Computed values

| compound | symmetry | method | mean sphere-integrated spin moment per Cr atom [μB] |
|---|---|---|---|
| CrNiRh | Imm2, No. 44 | r²SCAN | 2.49 |
| ScCr2Al4 | I4/mmm | r²SCAN | 2.82 |